First-principles data

formula & symmetry & theory & interstitial electron count per f.u. \\
\hline
Os3Be17 & Im-3 & r²SCAN & 1.46 \\
Sc8Zr & Fmm2 & r²SCAN & 0.29 \\
Ba5Ag2Sn & I4/mcm & r²SCAN & 0.07 \\
Cs13Rb & R-3 & r²SCAN & 0.05 \\
Pr5Co2B6 & R-3m & r²SCAN & 0.21 \\